Computed values

cubic FrCdCl3 (Pm-3m), +1.5% shear strain between [110] and [001]
functional: DFT-PBEsol
lowest zone-center optical phonon frequency (negative if imaginary): 44.70 cm-1
one-third of the trace of the high-frequency dielectric tensor: 3.695
static refractive index n(0) averaged over directions: 1.922